| compound | symmetry | functional | result |
|---|---|---|---|
| RuMgO4 | P2/c, no. 13 | r2SCAN | volume of the conventional unit cell (Z = 2) 128.2 Å³ |
| In2Pd4YSr | P-6m2, no. 187 | r2SCAN | unit cell volume 173.8 Å³; number of formula units Z 1 |
| Al7N4Sb3 | R3m, no. 160 | PBEsol | volume of the conventional unit cell (hexagonal axes, 42 atoms) 683.1 Å³ |
| SnAlCuS4 | I-4, no. 82 | HISS | cell volume 306.7 Å³; number of atoms in the cell 14 |
| cerussite (lead carbonate) | Pnma, no. 62 | optB86b-vdW | conventional cell volume 269.8 Å³; number of atoms in the cell 20 |
| CaCrRuP2 | I-4m2 | r2SCAN | volume of the unit cell (10 atoms) 159.8 Å³; volume per atom 15.98 Å³ |
| rocksalt cadmium sulfide | Fm-3m, no. 225 | r2SCAN | conventional cell volume (8 atoms) 162.7 Å³ |
| GaAgSi2AsP3 | P1, no. 1 | r2SCAN | volume of the unit cell 161.2 Å³; number of atoms in the cell 8 |
| InNaRb2I4 | P2/m, no. 10 | r2SCAN | unit-cell volume 355.4 Å³; number of formula units Z 1; volume per atom 44.43 Å³ |
| TaRuBa2O6 | Fm-3m, no. 225 | r2SCAN+rVV10 | cell volume (Z = 4) 527.9 Å³ |
| UB2C | R-3m, no. 166 | PBE | cell volume V (hexagonal axes) 396.0 Å³; number of atoms in the cell 36 |
| carbon tetrafluoride | Cmc21, no. 36 | HSE06+D3 | volume of the conventional unit cell 276.5 Å³; number of formula units Z 4 |
| TiLi2Cs2Te4 | Ibam, no. 72 | PBE | unit cell volume (Z = 4) 1336 Å³ |
| MoSeI | F-43m, no. 216 | r2SCAN | cell volume V (Z = 16) 1197 Å³; volume per atom 24.93 Å³ |
| LaPdAuAg | R3m | LDA | conventional cell volume (hexagonal axes) 251.4 Å³; number of atoms in the cell 12; volume per atom 20.95 Å³ |
| VNbCN | P3m1, no. 156 | PBE | unit cell volume 40.62 Å³; number of atoms in the cell 4 |